First-principles data

With DFT-r2SCAN, we obtain for Pt2Nb11N10 in R3m, rhombohedral a unit cell volume (hexagonal axes) of 799.0 Å³ and a number of formula units Z of 3. With OFR2, we obtain for WN in Pm-3m a unit cell volume (Z = 3) of 69.05 Å³. Calculations on Ba24Zr5WO36 in P-3, trigonal with HSEsol yield a unit cell volume (66 atoms) of 1164 Å³ and a volume per atom of 17.63 Å³. Calculations on cubic titanium carbide with BLYP yield a unit cell volume of 84.00 Å³ and a number of atoms in the cell of 8. With DFT-PBEsol, we obtain for TiIr2Ga in I4/mmm, tetragonal a unit cell volume (8 atoms) of 113.0 Å³. Calculations on Pt2AuSn4 in R-3m, rhombohedral with OFR2 yield a unit cell volume (hexagonal axes) of 456.4 Å³, a number of formula units Z of 3 and a volume per atom of 21.74 Å³. With rev-vdW-DF2, we obtain for PbSi3C2Ge2 in P3m1 a unit cell volume (Z = 1) of 132.9 Å³ and a volume per atom of 16.61 Å³. Calculations on CrW7(P2O7)8 in P-1, triclinic with r²SCAN+U yield a unit cell volume of 1039 Å³ and a number of formula units Z of 1.